orthorhombic Ca<sub>3</sub>GeO<sub>4</sub>Cl<sub>2</sub> (Pnma) / r²SCAN / electrons per atom (filled shells, Cl 3p): 5.8 / band centre from the valence band top (filled shells, Cl 3p): -1.50 eV
triclinic CaSrF<sub>2</sub>Br<sub>2</sub> (P-1) / r²SCAN / lowest optical phonon at the zone centre (negative if imaginary): 54.73 cm⁻¹ / mean electronic relative permittivity: 2.597 / long-wavelength refractive index (mean over directions): 1.612
cubic barium indium iridium oxide (Ba<sub>2</sub>InIrO<sub>6</sub>) (Fm-3m) / r²SCAN / density: 8.09 g/cm³
tetragonal CuGaS<sub>2</sub>(110) deposited on orthorhombic Sc<sub>2</sub>Se<sub>3</sub>(001) / r²SCAN+rVV10 / work of separation: 1.12 J/m² / shortest distance across: 2.41 Å / interface dipole: 0.486 eV
rhombohedral Li-Ir-Ga compound Li<sub>3</sub>Ir<sub>2</sub>Ga<sub>3</sub> (R3m) / r²SCAN / mean Bader basin volume (Li): 3.2 Å³ / mean Bader basin volume (Ir): 26.6 Å³ / mean Bader basin volume (Ga): 15.1 Å³
beta-BiB3O6 (P21/c) / r²SCAN / elastic constant (C46): -2.0 GPa
W(110)–monolayer MoTe<sub>2</sub> interface / r²SCAN+rVV10 / unrelaxed work of separation: 1.52 J/m² / spacing: 2.65 Å / work function of the contact: 5.10 eV / change of vacuum level on adding the sheet: -0.835 eV
tetragonal barium scandium palladium phosphide (Ba<sub>2</sub>ScPd<sub>7</sub>P<sub>3</sub>) (I-4m2) / r²SCAN / colour CIELAB (L*): 74 / colour CIELAB (a*): 2 / colour CIELAB (b*): 5 / colour CIELAB (C*): 5
monoclinic Ba-La-Au compound BaLa<sub>3</sub>Au<sub>4</sub> (Pm) / r²SCAN / computed band gap: 0.00 eV
hexagonal rhenium manganese boride (Re<sub>6</sub>MnB<sub>3</sub>) (P6<sub>3</sub>mc) / r²SCAN / shear modulus: 168 GPa / Young's modulus: 433 GPa
triclinic calcium magnesium molybdenum nitride (CaMgMo<sub>2</sub>N<sub>6</sub>) (P1), (010) biaxial strain, ε<sub>∥</sub> = +2%, ε<sub>⊥</sub> = 0 / SCAN / hole mass (harmonic mean over directions): 1.139 m_e
tetragonal Sc<sub>4</sub>PS<sub>3</sub> (I4/mmm) / r²SCAN / reflectance (450 nm): 17 % / reflectance (550 nm): 14 % / reflectance (633 nm): 49 % / reflectance (650 nm): 56 %